crystal  space group  case  method  result
RbZn2(BO3)Cl2  R32  for T = 300 K  r²SCAN  median vg (heat carriers) 1.7 km/s
ordered Na0.5Li0.5NbO2  P-3m1  for T = 300 K  r²SCAN  median speed of heat-carrying phonons along the lowest-κ direction 3.3 km/s; median phonon lifetime (heat-carrying modes, minimum-κ direction) 15 ps
Ba2InSbO  P21/m  at 300 K  r²SCAN+rVV10  median speed of heat-carrying phonons along the lowest-κ direction 1.2 km/s; median phonon lifetime (heat-carrying modes, minimum-κ direction) 14 ps
Ba2AlGeP  P2_1/m  for T = 600 K  r²SCAN+rVV10  median speed of heat-carrying phonons along the lowest-κ direction 1.3 km/s; median phonon lifetime (heat-carrying modes, minimum-κ direction) 9.6 ps
Ba3Sc2O5Te  P4/mmm  at 600 K  r²SCAN  median speed of heat-carrying phonons along the lowest-κ direction 1.8 km/s; median phonon lifetime (heat-carrying modes, minimum-κ direction) 9.0 ps
ottemannite tin sesquisulfide  Pnma  for T = 300 K  r²SCAN+rVV10  median speed of heat-carrying phonons along the lowest-κ direction 1.3 km/s; median phonon lifetime (heat-carrying modes, minimum-κ direction) 18 ps
KZnSb  P6_3/mmc  for T = 300 K  r²SCAN+rVV10  median speed of heat-carrying phonons along the lowest-κ direction 1.5 km/s; median phonon lifetime (heat-carrying modes, minimum-κ direction) 15 ps
Nb4AlC3  P6_3/mmc  for T = 600 K  r²SCAN  median speed of heat-carrying phonons along the lowest-κ direction 1.6 km/s; median phonon lifetime (heat-carrying modes, minimum-κ direction) 12 ps